Simulation summary

When Ag2BaCaF2Te2 in P4mm, tetragonal (at 2 GPa) is calculated with r2SCAN, the lowest Γ-point phonon frequency excluding acoustic modes (imaginary reported as negative) is 53.29 cm⁻¹, the ε∞ (isotropic average) is 5.978 and the static refractive index n(0) averaged over directions is 2.445. When AgCl2Cs in R-3m, rhombohedral is calculated with SCAN0, the calculated smallest direct gap is 6.298 eV. We ran r2SCAN+rVV10 on diyttrium carbide electride and found that its interlayer sliding barrier is 9.00 meV Å⁻² and its interlayer sliding barrier (at the harder gap if there are two) is 9.00 meV Å⁻². When GaGeMoO6 in P42nm, tetragonal (T/K = 600) is calculated with r2SCAN+U, the median mean free path Λ of thermal energy carriers is 19 nm, the median heat-carrier speed is 4.1 km s⁻¹ and the median phonon lifetime (heat-carrying modes) is 4.0 ps. When C2MnSc in Amm2, orthorhombic (double counting: fixed, bands: r2scan, kelvin: 600) is calculated with r2SCAN+DMFT at 600 K with a fixed double counting, paramagnetic, the paramagnetic DMFT band gap is 0.0 eV, the maximum single-axis long-lived local moment of the paramagnetic phase from DMFT is 0.90 μB and the highest DMFT-calculated instantaneous local moment along the quantization axis is 2.11 μB. We ran r2SCAN with HSE06's shift on amorphous Ge16Te84 (remark: a learned potential made the glass; this method failed a lab check: Tauc gap, between like materials) and found that its calculated Tauc gap energy ET is 0.576 eV. We ran r2SCAN on As4Ni2Pd2V3 in Pm, monoclinic and found that its minimum Ni–As interatomic distance is 2.29 Å, its minimum Pd–As interatomic distance is 2.41 Å and its minimum V–As interatomic distance is 2.43 Å. When Cu2SY6 in P21/c, monoclinic is calculated with r2SCAN, the Y 4d PDOS per atom integrated over occupied states is 2.1, the mean energy of the filled yttrium 4d states measured from the Fermi level is -1.41 eV, the Cu 3d PDOS per atom integrated over occupied states is 9.7, the mean energy of the filled copper 3d states measured from the Fermi level is -3.23 eV, the S 3p PDOS per atom integrated over occupied states is 4.6 and the mean energy of the filled sulfur 3p states measured from the Fermi level is -5.10 eV. We ran PBEsol on a (001) thin film of InLaZn2 (roughly 8 angstroms thick, using the ordered phase's crystallographic axes, outermost indium atoms replaced by cadmium) and found that its mean nearest-neighbor separation is 2.768 Å, its out-of-plane distance between the outermost atoms is 5.193 Å and its first-neighbor distance from a substitutional site to the film's host atoms is 2.798 Å. When HgBeSe2 in I-42d is calculated with r2SCAN, the mass-specific heat capacity at room temperature is 0.245 J/(g K). When Ba4Co4Ge3Si in I4mm, tetragonal (+0.5% (001) biaxial strain) is calculated with r2SCAN, the calculated band gap is 0.00 eV. We ran r2SCAN on Cu2Gd4O in I4/mmm, tetragonal and found that its Gd 5d PDOS per atom integrated over occupied states is 2.1, its mean energy of the filled gadolinium 5d states measured from the Fermi level is -1.67 eV, its Gd 4f PDOS per atom integrated over occupied states is 7.0, its mean energy of the filled gadolinium 4f states measured from the Fermi level is -5.44 eV, its Cu 3d PDOS per atom integrated over occupied states is 9.6 and its mean energy of the filled copper 3d states measured from the Fermi level is -3.13 eV. We ran HSE06 on N on the O site in CaO5Ti2 in Pbam, orthorhombic (Wyckoff position 4h (0.16, 0.07, 0.5)) (remark: further charges may be stable) and found that its ε(+3/+1) − Ev is 1.54 eV, its Ec − ε(+3/+1) is 2.76 eV, its ε(+1/-1) − Ev is 2.21 eV and its Ec − ε(+1/-1) is 2.08 eV. When Mo4Co2NiAg in Pmm2 is calculated with HSE06, the calculated band gap is 0.00 eV. We ran r2SCAN+rVV10 on tetragonal GeO2(110) on a GaSe(0001) [P63/mmc] substrate and found that its work of separation W_sep is 0.30 J m-2, its shortest nearest-neighbour distance across the interface is 3.11 Å and its interface dipole potential step ΔV is 0.34 eV. We ran optB88-vdW on AuInTe2 in P21 and found that its hole effective mass (harmonic mean over directions) is 0.370 m0. We ran r2SCAN on Cs2SrCd2O4 in C2/m and found that its EFG tensor eigenvalue Vzz for Cs is -14.0 ×10²¹ V/m², its η of the EFG at Cs is 0.65, its unsigned quadrupole coupling constant (QCC) of Cs is 1.16 MHz, its highest Cs NQR frequency is 0.238 MHz, its EFG tensor eigenvalue Vzz for Sr is 6.48 ×10²¹ V/m² and its η of the EFG at Sr is 0.41. We ran r2SCAN on AgF6Pd in P-1, triclinic (T/K = 300) and found that its median group velocity of heat-carrying phonons along the direction of lowest thermal conductivity is 1.7 km s⁻¹ and its median relaxation time of heat-carrying phonons along the lowest-κ direction is 4.9 ps. We ran r2SCAN on Cu2FeGa in P4/mmm, tetragonal and found that its average Bader volume per Cu atom is 12.1 Å^3, its average Bader volume per Fe atom is 11.7 Å^3 and its average Bader volume per Ga atom is 12.8 Å^3. We ran r2SCAN on Au6Pd12Sb in R-3, rhombohedral and found that its intraband plasma frequency is 3.97 eV, its Fermi-surface rms average of vF is 4.06 ×10⁵ m/s, its λ × ρ0 is 14.6 ×10⁻¹⁶ Ω m², its lowest plasma frequency ωp is 3.70 eV, its largest principal value of ωp is 4.48 eV and its electrical resistivity times electron mean free path (ρ·λ) for transport along the best axis is 11.8 ×10⁻¹⁶ Ω m². We ran HSE06 on EuGeLi2O4 in I-42m, tetragonal and found that its calculated band gap is 2.04 eV. When NpTi2O6 in C2/m is calculated with r2SCAN+U, the Np 6d PDOS per atom integrated over occupied states is 1.3, the occupied Np 6d band centre relative to the VBM is -4.23 eV, the Np 5f PDOS per atom integrated over occupied states is 3.7, the occupied Np 5f band centre relative to the VBM is -0.96 eV, the Ti 3d PDOS per atom integrated over occupied states is 1.9 and the occupied Ti 3d band centre relative to the VBM is -4.27 eV. We ran r2SCAN+rVV10 on SiO2(101) [I-42d] on a SnS2(0001) substrate and found that its shortest nearest-neighbour distance across the interface is 1.63 Å. We ran r2SCAN on L12 Mn3Ir in Pm-3m and found that its absolute value of the spin moment μS at the Mn site (SOC included) is 3.67 μB and its net spin moment with SOC is 3.71 μB per formula unit.